Calculated properties

[PBE] HgZnTe₂ (R3m, no. 160): unit cell volume (hexagonal axes) = 795.1 Å³, number of atoms in the cell = 24
[r2SCAN] GaAlO₃ (R3c, no. 161): unit cell volume (hexagonal axes) = 271.9 Å³, number of atoms in the cell = 30, volume per atom = 9.065 Å³